Compound  Space group  Method  Result
Ti3CrW2N6  P-6  DFT (PBEsol)  volume of the conventional unit cell 120.5 Å³; number of atoms in the cell 12
BaAg2Se2  I4/mmm  PET-OMat-S (machine-learned potential)  volume of the conventional unit cell (10 atoms) 256.1 Å³